Simulation summary

With r2SCAN meta-GGA, we obtain for YScO2Se [P2_1/m, no. 11] (T = 600 K) a median heat-carrier MFP of 12 nm, a median phonon group velocity (heat-carrying modes) of 2.9 km/s and a median lifetime of the phonons responsible for heat conduction of 3.9 ps.
With r²SCAN+rVV10, we obtain for Cd3ZnTe4 [P-43m] (at 300 K) a median heat-carrier MFP of 100 nm, a median phonon group velocity (heat-carrying modes) of 1.6 km/s and a median lifetime of the phonons responsible for heat conduction of 68 ps.
Calculations on InIrO4 [P2/c, no. 13] (T = 600 K) with r2SCAN meta-GGA yield a median heat-carrier MFP of 23 nm, a median phonon group velocity (heat-carrying modes) of 2.8 km/s and a median lifetime of the phonons responsible for heat conduction of 7.3 ps.
Calculations on CdBeSe2 [Pna2_1, no. 33] (T = 300 K) with r2SCAN meta-GGA yield a median heat-carrier MFP of 250 nm, a median phonon group velocity (heat-carrying modes) of 2.1 km/s and a median lifetime of the phonons responsible for heat conduction of 93 ps.
Calculations on CoAl3O6 [R3, no. 146] (T = 300 K) with r²SCAN+U yield a median heat-carrier MFP of 75 nm, a median phonon group velocity (heat-carrying modes) of 5.7 km/s and a median lifetime of the phonons responsible for heat conduction of 12 ps.
With r2SCAN meta-GGA, we obtain for Ba3YPtRuO9 [C2/m, no. 12] (T = 300 K) a median heat-carrier MFP of 14 nm, a median phonon group velocity (heat-carrying modes) of 2.4 km/s and a median lifetime of the phonons responsible for heat conduction of 6.1 ps.
With r2SCAN meta-GGA, we obtain for BaWO4 [P2_1/c, no. 14] (T = 600 K) a median heat-carrier MFP of 3.2 nm, a median phonon group velocity (heat-carrying modes) of 1.7 km/s and a median lifetime of the phonons responsible for heat conduction of 1.8 ps.
Calculations on Co4MnS8 [C2/m, no. 12] (T = 600 K) with r2SCAN meta-GGA yield a median heat-carrier MFP of 16 nm, a median phonon group velocity (heat-carrying modes) of 3.1 km/s and a median lifetime of the phonons responsible for heat conduction of 5.3 ps.
With r²SCAN+rVV10, we obtain for NaLuCl4 [Pbcn] (at 300 K) a median heat-carrier MFP of 13 nm, a median phonon group velocity (heat-carrying modes) of 1.4 km/s and a median lifetime of the phonons responsible for heat conduction of 10 ps.
With r²SCAN+rVV10, we obtain for TlRe3Se4Cl2 [P-1, no. 2] (T = 600 K) a median heat-carrier MFP of 5.3 nm, a median phonon group velocity (heat-carrying modes) of 1.3 km/s and a median lifetime of the phonons responsible for heat conduction of 4.3 ps.
With r2SCAN meta-GGA, we obtain for LaAlO3 [Cmcm] (at 300 K) a median heat-carrier MFP of 43 nm, a median phonon group velocity (heat-carrying modes) of 3.1 km/s and a median lifetime of the phonons responsible for heat conduction of 11 ps.
Calculations on NiV2O6 [C2/c, no. 15] (T = 300 K) with r²SCAN+U yield a median heat-carrier MFP of 6.4 nm, a median phonon group velocity (heat-carrying modes) of 2.7 km/s and a median lifetime of the phonons responsible for heat conduction of 3.0 ps.
Calculations on BaGeSi3O9 [P-6c2, no. 188] (T = 600 K) with r2SCAN meta-GGA yield a median heat-carrier MFP of 4.9 nm, a median phonon group velocity (heat-carrying modes) of 2.9 km/s and a median lifetime of the phonons responsible for heat conduction of 2.1 ps.
With r²SCAN+rVV10, we obtain for SrMg2BiSb [P3m1, no. 156] (T = 600 K) a median heat-carrier MFP of 21 nm, a median phonon group velocity (heat-carrying modes) of 1.7 km/s and a median lifetime of the phonons responsible for heat conduction of 12 ps.
Calculations on K3Ho(PO4)2 [P2_1/m, no. 11] (T = 600 K) with r2SCAN meta-GGA yield a median heat-carrier MFP of 5.0 nm, a median phonon group velocity (heat-carrying modes) of 2.6 km/s and a median lifetime of the phonons responsible for heat conduction of 1.8 ps.
Calculations on BaLaGa3O7 [Cmm2, no. 35] (T = 300 K) with r2SCAN meta-GGA yield a median heat-carrier MFP of 15 nm, a median phonon group velocity (heat-carrying modes) of 2.4 km/s and a median lifetime of the phonons responsible for heat conduction of 5.2 ps.
With r2SCAN meta-GGA, we obtain for LiSmP4O12 [C2/c, no. 15] (T = 600 K) a median heat-carrier MFP of 14 nm, a median phonon group velocity (heat-carrying modes) of 2.9 km/s and a median lifetime of the phonons responsible for heat conduction of 4.2 ps.
Calculations on Ba3SeS2 [Immm, no. 71] (T = 600 K) with r²SCAN+rVV10 yield a median heat-carrier MFP of 26 nm, a median phonon group velocity (heat-carrying modes) of 1.9 km/s and a median lifetime of the phonons responsible for heat conduction of 12 ps.
With r²SCAN+U, we obtain for FeAl(BO3)2 [R-3, no. 148] (T = 600 K) a median heat-carrier MFP of 17 nm, a median phonon group velocity (heat-carrying modes) of 5.0 km/s and a median lifetime of the phonons responsible for heat conduction of 3.1 ps.
With r2SCAN meta-GGA, we obtain for MgTa2O6 [Pbcn] (at 600 K) a median heat-carrier MFP of 21 nm, a median phonon group velocity (heat-carrying modes) of 2.7 km/s and a median lifetime of the phonons responsible for heat conduction of 7.0 ps.
With r2SCAN meta-GGA, we obtain for Y2Ti2O5S2 [I4/mmm, no. 139] (T = 300 K) a median heat-carrier MFP of 27 nm, a median phonon group velocity (heat-carrying modes) of 3.5 km/s and a median lifetime of the phonons responsible for heat conduction of 6.8 ps.
With r²SCAN+rVV10, we obtain for KYTe2 [R-3m, no. 166] (T = 300 K) a median heat-carrier MFP of 19 nm, a median phonon group velocity (heat-carrying modes) of 1.6 km/s and a median lifetime of the phonons responsible for heat conduction of 12 ps.
With r2SCAN meta-GGA, we obtain for CaIn2P2 [P63/mmc] (at 600 K) a median heat-carrier MFP of 34 nm, a median phonon group velocity (heat-carrying modes) of 2.6 km/s and a median lifetime of the phonons responsible for heat conduction of 12 ps.
With r²SCAN+rVV10, we obtain for Rb2PtTe2 [Immm, no. 71] (T = 300 K) a median heat-carrier MFP of 21 nm, a median phonon group velocity (heat-carrying modes) of 1.7 km/s and a median lifetime of the phonons responsible for heat conduction of 11 ps.